Calculated properties

| crystal | space group | case | functional | remark | result |
|---|---|---|---|---|---|
| CeRh2Ge2 (100) | #139 | 4.1 Å film | LDA+SOC | doubtful | net spin moment 0.04 μB/atom |
| α-cristobalite SiO2 | #92 | at 300 K | r2SCAN | - | size of cubic forces relative to harmonic forces in per cent for classical thermal motion 12 |
| ordered In0.125Ga0.875P | #38 | point defect N_P (site 3 of 4), 1 in 16 | HSE06 | - | computed largest energy gap near the Fermi level 1.164 eV; computed E_gap (HOMO-LUMO) 1.164 eV |
| CaCrP2O7 | P-1 | - | r2SCAN+U shifted to the HSE06 gap | - | optical absorption edge at 1 μm⁻¹ (direct transitions only) 4.32 eV; computed onset–gap separation (E_onset − E_gap) 0.20 eV; optical absorption edge at 10 μm⁻¹ (direct transitions only) 7.25 eV; direct-transition absorption coefficient α(589 nm) 0.00 per μm; photovoltaic efficiency limit of a 0.5 μm film from direct optical transitions 0.0 % |